We ran HSE on KLa2CuSe4 in Cmcm and found that its calculated least direct gap is 1.87 eV and its calculated band gap with spin-orbit coupling is 1.77 eV.

When Tl2PdF6 in P-3m1, #164 is calculated with HSE, the calculated least direct gap is 3.13 eV, the calculated band gap with spin-orbit coupling is 3.06 eV and the calculated least direct gap with spin-orbit coupling is 3.13 eV.

When CeCdV2O8 in I-4m2, #119 is calculated with r²SCAN, the calculated least direct gap is 1.99 eV.

We ran HSE on Ba6RhN2Cl3 in C2/m, #12 and found that its calculated least direct gap is 1.94 eV and its calculated band gap with spin-orbit coupling is 1.87 eV.

We ran HSE on GaCr2Ti2S8 in Imm2, #44 and found that its calculated least direct gap is 1.39 eV.

When GeAs4O12 in Pbcn is calculated with r²SCAN, the calculated least direct gap is 3.12 eV.

We ran HSE on CsSbTe2 in R-3m, #166 and found that its calculated least direct gap is 1.67 eV and its calculated band gap with spin-orbit coupling is 0.97 eV.

We ran HSE on KEuCuH4 in P21/m, #11 and found that its calculated least direct gap is 2.24 eV.

As measured, Sr4Ta2O9 (cubic) has a band gap of 4.81 eV (powder). When Sr4Ta2O9 in Pbcn, #60 is calculated with r²SCAN, the calculated least direct gap is 4.68 eV and the calculated band gap with spin-orbit coupling is 4.66 eV.

When Ga3SiCN3 in Pm, #6 is calculated with HSE, the calculated least direct gap is 1.57 eV and the calculated band gap with spin-orbit coupling is 1.57 eV.

When Ca3Ga4O9 in Cmm2 is calculated with GW (G0W0@r2SCAN), the calculated least direct gap is 5.35 eV, the quasiparticle weight at valence top is 0.77, the quasiparticle weight at conduction bottom is 0.84, the calculated band gap with spin-orbit coupling is 5.35 eV and the calculated least direct gap with spin-orbit coupling is 5.35 eV.

We ran HSE on Cs2AgHgF6 in I4/mmm, #139 and found that its calculated least direct gap is 2.30 eV and its calculated band gap with spin-orbit coupling is 2.21 eV.

When marcasite-type OsP2 is calculated with HSE06+D3, the calculated least direct gap is 1.89 eV.

When Cu2HfTe3 in C2/m is calculated with HSE, the calculated least direct gap is 0.79 eV, the calculated band gap with spin-orbit coupling is 0.40 eV and the calculated least direct gap with spin-orbit coupling is 0.66 eV.

When Ca2LuSbO6 in C2/m, #12 is calculated with HSE, the calculated least direct gap is 5.64 eV, the calculated band gap with spin-orbit coupling is 5.52 eV and the calculated least direct gap with spin-orbit coupling is 5.63 eV.

When ScSbS3 in P21/m, #11 is calculated with HSE, the calculated least direct gap is 1.81 eV, the density is 3.46 g/cm³ and the energy above competing phases is 42 meV/atom.